Calculated properties

tetragonal TiNi9In2 [P4/mmm] was studied in r²SCAN+SOC, where its Ti orbital moment for magnetization along the c axis equals -0.002 μB and its μ_orb of Ti (spins ∥ a) equals -0.002 μB. tetragonal La2NiCuC [P4/mmm] was studied in r2SCAN meta-GGA, where its volume-normalised absorption cross-section of a small spherical particle in water over 400–700 nm equals 23 μm²/μm³ and its volume-normalised absorption cross-section of a small spherical particle in water over 700–1350 nm equals 7.3 μm²/μm³. Within r2SCAN meta-GGA, rhombohedral SrLa2ZrO6 [R3] is found to have a lowest ω_opt(Γ) (< 0 if imaginary) of 112.7 cm-1, an average ε∞ of 4.078, a polarization-averaged long-wavelength refractive index of 2.019 and an optical anisotropy Δn (ne − no) of -0.057. RuAg2O2F4 [C2/m] (-2% biaxial strain in the (010) plane) was studied in HSE06 hybrid DFT, where its computed band gap Eg equals 1.98 eV.